crystal & symmetry & functional & result \\
\hline
Ga₃Mg₃Zr₂ & Pmmm & r2SCAN & energy above the ground-state hull 24 meV atom⁻¹; crystal binding energy relative to isolated atoms 3.53 eV per atom; density of states at the Fermi level 0.34 per eV per atom; bare Sommerfeld coefficient 6.32 mJ/(mol K²); theoretical density 5.18 g cm⁻³ \\
AgCa₂Cu₄Ga₃ & P4̄m2 & r2SCAN & energy above the ground-state hull 58 meV atom⁻¹; crystal binding energy relative to isolated atoms 3.37 eV per atom; density of states at the Fermi level 0.43 per eV per atom; bare Sommerfeld coefficient 10.2 mJ/(mol K²); theoretical density 6.06 g cm⁻³ \\
CaGeLi₂O₄ & I4̄2m & r²SCAN, harmonic & r2SCAN ratio of the top to the bottom of the first phonon gap (1 if gapless) 1.21; E_ZPE (r2SCAN) 73.3 meV atom⁻¹; r²SCAN-calculated S_vib at 298 K 133.6 J/(mol K) \\
Rh₂Y₃ & I4/mcm & r2SCAN & energy above the ground-state hull 10 meV atom⁻¹; crystal binding energy relative to isolated atoms 5.40 eV per atom; density of states at the Fermi level 0.58 per eV per atom; bare Sommerfeld coefficient 6.85 mJ/(mol K²); theoretical density 6.89 g cm⁻³ \\
Pd₄Ti₃Zn₂ & C2/m & r2SCAN & energy above the ground-state hull 23 meV atom⁻¹; crystal binding energy relative to isolated atoms 4.27 eV per atom; density of states at the Fermi level 0.53 per eV per atom; bare Sommerfeld coefficient 11.25 mJ/(mol K²); theoretical density 8.68 g cm⁻³ \\
Ir₄Ni & I4/m & PBEsol+DMFT & γ 17.745 mJ/(mol K²) \\
ScAg2Ga & F-43m & r2SCAN & energy above the ground-state hull 75 meV atom⁻¹; crystal binding energy relative to isolated atoms 3.43 eV per atom; density of states at the Fermi level 0.43 per eV per atom; bare Sommerfeld coefficient 4.00 mJ/(mol K²); theoretical density 7.75 g cm⁻³ \\
Mg₂PSe & R3m & r2SCAN & vibrational contribution to the entropy at 50 K 8.8 J/(mol K); vibrational contribution to the entropy at 100 K 34.8 J/(mol K); vibrational contribution to the entropy at 200 K 83.6 J/(mol K); vibrational contribution to the entropy at 298 K 118.4 J/(mol K); vibrational contribution to the entropy at 600 K 184.8 J/(mol K); vibrational contribution to the entropy at 1000 K 235.2 J/(mol K) \\
CoNi₅Pt & R3m & PBEsol+DMFT & γ 126.77 mJ/(mol K²) \\
Y4GaBi & C2/c & r2SCAN & energy above the ground-state hull 85 meV atom⁻¹; crystal binding energy relative to isolated atoms 4.20 eV per atom; density of states at the Fermi level 0.67 per eV per atom; bare Sommerfeld coefficient 9.42 mJ/(mol K²); theoretical density 6.10 g cm⁻³; formation energy with SOC -0.580 eV per atom \\
AsCo₂NY & Cmcm & r2SCAN & energy above the ground-state hull 83 meV atom⁻¹; crystal binding energy relative to isolated atoms 5.03 eV per atom; density of states at the Fermi level 0.52 per eV per atom; bare Sommerfeld coefficient 6.15 mJ/(mol K²); theoretical density 7.38 g cm⁻³ \\
La3Te4 & I-43d & r²SCAN+rVV10 & energy above the ground-state hull 1 meV atom⁻¹; crystal binding energy relative to isolated atoms 5.11 eV per atom; density of states at the Fermi level 0.89 per eV per atom; bare Sommerfeld coefficient 14.63 mJ/(mol K²); theoretical density 6.84 g cm⁻³; formation energy with SOC -1.864 eV per atom \\